DFT results

With r2SCAN + SOC, we obtain for D024 Pt₃Hf (remark: The undoped crystal's own electrons and holes change the coefficient by 10 μV/K or more up to 10²⁰ per cm³ at 300 K, up to 10²¹ at 600 K and up to 10²¹ at 900 K, and the second set's often at heavier doping and lower temperature too. Those values, of which some even have their sign reversed, hang on the overlap, and on giving electrons and holes the same relaxation time. HSE06 gives these bands no gap) a σa/τ (undoped, 300 K) of 47 ×10¹⁸ per Ω m s, a σa/τ (undoped, 600 K) of 48 ×10¹⁸ per Ω m s, a σa/τ (undoped, 900 K) of 50 ×10¹⁸ per Ω m s, an undoped electrical conductivity over relaxation time along the c axis at 300 K of 91 ×10¹⁸ per Ω m s, an undoped electrical conductivity over relaxation time along the c axis at 600 K of 92 ×10¹⁸ per Ω m s and an undoped electrical conductivity over relaxation time along the c axis at 900 K of 98 ×10¹⁸ per Ω m s. Calculations on BaSb₂F₁₂ (#2) with r2SCAN+rVV10 yield an avg. on-site spring constant k of Ba of 87 N/m, an avg. on-site spring constant k of Sb of 807 N/m and an avg. on-site spring constant k of F of 163 N/m. With r2SCAN+rVV10 shifted to the HSE06 gap, we obtain for RhRb₂S₂ (#71) a refractive index in the long-wavelength limit of 2.85, a high-frequency dielectric constant of 8.12, a long-wavelength Δn of 1.862, a Δn at 589 nm of 2.145 and a lowest photon energy with direct absorption coefficient α_dir ≥ 1 μm⁻¹ of 1.42 eV. With r²SCAN, we obtain for La2Zn3Ga5 (Ibam) an Im ε_inter at ħω = 3 eV of 19 and an Im ε_inter at ħω = 5 eV of 6.9. With r2SCAN+rVV10, we obtain for Fd-3m YNi2(110) on Pm-3m Sr3BiN(110) a shortest nearest-neighbour distance across the interface of 2.26 Å and an interfacial dipole energy of 2.73 eV. Calculations on ZrAuAl (Pnma) with r²SCAN yield an Au–Al nearest-neighbor distance of 2.54 Å and a Zr–Au nearest-neighbor distance of 2.95 Å. With HSE, we obtain for substitutional silicon neighboring substitutional silicon (Si_Ge–Si_Ge) in diamond-cubic Ge a pair binding energy (EF at the VBM, energy released on pairing) of 0.00 eV, a pair binding energy (EF at midgap, energy released on pairing) of 0.00 eV, a pair binding energy (EF at the CBM, energy released on pairing) of 0.00 eV and a pair binding energy (neutral pair from neutral constituents, energy released on pairing) of 0.00 eV. With r²SCAN, we obtain for PdNiSrP₂ (#119) a ρλ product along the least favorable axis of 15.2 ×10⁻¹⁶ Ω m². With r²SCAN, we obtain for In₇Mg₂Ba₃ (#166) a Mg-site Vzz of -0.73 ×10²¹ V/m², a magnesium electric field gradient (EFG) asymmetry parameter of 0.00, a magnitude of the Mg quadrupole coupling constant of 3.53 MHz and a Mg NQR frequency ν_NQR (highest line) of 1.06 MHz. Calculations on crystalline Ta3AlN4 on amorphous HfO2 with 2 O/nm² between them with r2SCAN with HSE06 band edges (remark: a learned potential made the glass; doubtful) yield a barrier height ΦBp of 3.729 eV. Calculations on aluminogermanate sodalite Al₃Na₄Ge₃O₁₂Cl with r²SCAN yield an E above hull of 0.0 meV atom⁻¹, a cohesion energy of 5.12 eV/atom and a volumetric mass density of 2.79 g/cm^3. With r2SCAN+rVV10, we obtain for P (P-3m1) (at 300 K) a frequency below which phonons contribute 50% of κL in 100 nm grains of 137 cm-1 and a frequency below which phonons contribute 90% of κL in 100 nm grains of 207 cm-1. Calculations on amorphous 93HfO₂·7GeO₂ with r2SCAN+rVV10 (remark: a learned potential made the glass) yield a specific mass of 9.00 g/cm^3. Calculations on ramsdellite TiO₂ with r²SCAN yield a vibrational free energy at 50 K of 73 meV atom⁻¹, a vibrational free energy at 100 K of 72 meV atom⁻¹, a vibrational free energy at 200 K of 66 meV atom⁻¹, a vibrational free energy at 298 K of 52 meV atom⁻¹, a vibrational free energy at 600 K of -24 meV atom⁻¹ and a vibrational free energy at 1000 K of -179 meV atom⁻¹. Calculations on GaCo₂ScY (#44) with r²SCAN yield a bulk modulus of 97 GPa. With r2SCAN+rVV10, we obtain for Bi₂TlKCs₂ (#72) a Cs-site Vzz of -6.54 ×10²¹ V/m², a cesium electric field gradient (EFG) asymmetry parameter of 0.22, a magnitude of the Cs quadrupole coupling constant of 0.543 MHz, a Cs NQR frequency ν_NQR (highest line) of 0.116 MHz, a K-site Vzz of 1.81 ×10²¹ V/m² and a potassium electric field gradient (EFG) asymmetry parameter of 0.42. Calculations on BiCO₃ (#166) with r2SCAN+rVV10 yield a me* in the ab plane of 0.34 mₑ and an electron effective mass along the c axis of 0.75 mₑ. With r²SCAN, we obtain for Ga₆Ag (#123) a width of the hyperbolic frequency range of 0.00 eV and an average interband dielectric loss factor ε″ over the 800–2500 nm band of 61. With r²SCAN, we obtain for the MoTa₅ (110) surface (#123) (4.6 Å thin film) a work function φ of 4.64 eV. Calculations on Sr₂SiO₄ (#11) with r²SCAN yield an average electron effective mass of 0.46 mₑ. With r2SCAN+rVV10 with HSE06 band edges, we obtain for a tantalum-for-hafnium substitution (Ta_Hf) in 1T-HfS₂ (under the most favorable growth conditions for the defect) a defect formation energy at mid-gap of 0.28 eV. With r²SCAN, we obtain for AgMg₃Ba₂ (#166) a width of the hyperbolic frequency range of 0.00 eV and an average interband dielectric loss factor ε″ over the 800–2500 nm band of 36. Calculations on Sc6Mg5Ge (Cmmm) with r²SCAN yield a shear modulus of 31.8 GPa, a Young's modulus of 80.2 GPa, a negative ratio of transverse to axial strain of 0.26, a volumetric mass density of 2.90 g/cm^3, a B of 56.1 GPa and a universal anisotropy index A^U of 4.0. With r2SCAN+rVV10 shifted to the HSE06 gap, we obtain for C₆H₁₀ClN₃ (#15) a lowest photon energy with direct absorption coefficient α_dir ≥ 1 μm⁻¹ of 4.16 eV, a computed onset–gap separation (E_onset − E_gap) of 0.08 eV, a lowest photon energy with direct absorption coefficient α_dir ≥ 10 μm⁻¹ of 4.22 eV, a 589 nm absorption coefficient due to k-conserving transitions of 0.00 per μm and an ideal solar cell efficiency for a 0.5 μm thick absorber with direct absorption only of 0.0 %. Calculations on the WC-type CrC (112̄1) surface (#187) (non-spin-polarized) with r²SCAN yield a work function φ of 3.54 eV. Calculations on Hg₇Cd₅S₁₀Se₂ (#6) with Stillinger-Weber (force field) yield a cell volume per atom of 25.5 A^3/atom. Calculations on ThCr2Si2-type Ni₂LaAs₂ with HSE yield a softest optical mode frequency at q = 0 (negative if unstable) of 46.38 cm-1. With r²SCAN, we obtain for Ga₃ZnZr₃ (#12) a ρλ product along the least favorable axis of 35.8 ×10⁻¹⁶ Ω m². With vdW-DF3-opt1, we obtain for RbCs2As (Fm-3m) a harmonic mean of the directional hole effective masses of 0.772 mₑ, a shear modulus (VRH average) of 4.49 GPa, a Hill Young's modulus EH of 12.17 GPa, an elastic constant C11 of 14.56 GPa and an elastic constant C12 of 14.00 GPa. Calculations on an indium-for-strontium substitution (In_Sr) in Sr₆GeO₈ (#225) (In doping level: 8.33%) with r²SCAN (remark: doubtful) yield a cell spin magnetic moment of 0.111 μ_B and a largest local spin magnetic moment μ_spin of 0.028 μ_B. With r2SCAN shifted to the HSE06 gap, we obtain for WCa₂Na₂O₆ (#12) a lowest photon energy with direct absorption coefficient α_dir ≥ 1 μm⁻¹ of 5.20 eV, a computed onset–gap separation (E_onset − E_gap) of 0.20 eV, a lowest photon energy with direct absorption coefficient α_dir ≥ 10 μm⁻¹ of 5.47 eV, a 589 nm absorption coefficient due to k-conserving transitions of 0.00 per μm and an ideal solar cell efficiency for a 0.5 μm thick absorber with direct absorption only of 0.0 %. Calculations on C₈H₄Cr₂Te₈P₂ (#64) with HSE (remark: doubtful: it includes the strain energy of another functional's geometry) yield a formation enthalpy of 0.57 eV/atom.